[r2SCAN meta-GGA] orthorhombic BaAu10In [Pmmm, No. 47]: mean interband ε2 from 800 to 2500 nm = 42
[r2SCAN meta-GGA] tetragonal Ti2TaPtN [P4/mmm, No. 123]: mean interband ε2 from 800 to 2500 nm = 35
[r2SCAN meta-GGA] tetragonal Ir2ZnB2 [I4/mmm, No. 139]: mean interband ε2 from 800 to 2500 nm = 19
[r2SCAN meta-GGA] orthorhombic HfNiAu [Cmcm, No. 63]: mean interband ε2 from 800 to 2500 nm = 9.3
[r2SCAN+rVV10] tetragonal ZrSnBi [P4/nmm, No. 129]: mean interband ε2 from 800 to 2500 nm = 17
[r2SCAN meta-GGA] Pd3Au4Zn4 [Immm]: mean interband ε2 from 800 to 2500 nm = 35
[r2SCAN meta-GGA] tetragonal Ca2IrC [P4/mmm, No. 123]: mean interband ε2 from 800 to 2500 nm = 8.4
[r2SCAN meta-GGA] Zr3BP [Cmcm]: mean interband ε2 from 800 to 2500 nm = 23
[r2SCAN meta-GGA] Zr5Pb3Si [P63/mcm]: mean interband ε2 from 800 to 2500 nm = 24
[r2SCAN meta-GGA] tetragonal V4Ru5Zn [P4/mmm, No. 123]: mean interband ε2 from 800 to 2500 nm = 41
[r2SCAN meta-GGA] hexagonal Cu2Au7 [P-62m, No. 189]: mean interband ε2 from 800 to 2500 nm = 33
[r2SCAN meta-GGA] tetragonal Mn2MoAl [P4/mmm, No. 123]: mean interband ε2 from 800 to 2500 nm = 25